DFT results

PBEsol run on BaMgAl (I4/mmm, #139), [110] axis strained uniaxially by +2% finished: lowest optical-branch frequency at the BZ center (negative for an imaginary mode) = 66.19 cm-1
PET-OMAD-S (machine-learned potential) run on Al4N3As (P3m1, #156), P = 3 GPa finished: lowest optical-branch frequency at the BZ center (negative for an imaginary mode) = 19.21 cm-1
r2SCAN run on Sn4SiGe5 (Imm2), -3% biaxial strain in the (010) plane, other dimensions held finished: lowest optical-branch frequency at the BZ center (negative for an imaginary mode) = 32.38 cm-1
PBEsol run on TiNb2CN2 (I4/mmm, #139) finished: lowest optical-branch frequency at the BZ center (negative for an imaginary mode) = 137.7 cm-1